HISS predicts that Ta8Pb [I4/mmm] has a cell volume (18 atoms) of 335.3 Å³.
r2SCAN meta-GGA predicts that Ba8HfSn7O24 [I4/mmm] has a cell volume (Z = 2) of 1133 Å³.
r²SCAN+rVV10 predicts that BiTeS4 [P4/nmm] has a cell volume (Z = 2) of 286.6 Å³.
r2SCAN meta-GGA gives Sr3CaMn2O5S2 [I-4m2] a cell volume (Z = 2) of 430.3 Å³.
r²SCAN+D3(BJ) gives H2InIBr4 [P1] a cell volume (Z = 1) of 244.2 Å³ and a volume per atom of 30.52 Å³.
MACE-MPA-0 (machine-learned potential) gives BaSn3 [I4/mmm] a cell volume (Z = 8) of 1041 Å³ and a volume per atom of 32.53 Å³.
r²SCAN+rVV10 gives CsCuCdSe2 [Cmme] a cell volume (Z = 4) of 576.6 Å³.
r2SCAN meta-GGA predicts that SnSiO4 [F-43m] has a cell volume of 531.1 Å³, a number of atoms in the cell of 24 and a volume per atom of 22.13 Å³.